Compound  Space group  Method  Plasma frequency ωp [eV]  rms electron group velocity at EF [×10⁵ m/s]  Resistivity–mean free path product (ρλ) [×10⁻¹⁶ Ω m²]  Minimum plasma energy ħω_p [eV]  Maximum Drude plasma frequency [eV]  Best-axis ρλ [×10⁻¹⁶ Ω m²]
Sc2Pt2Ge3  Cmcm  r²SCAN  2.27  3.24  34.5  1.67  2.83  23.6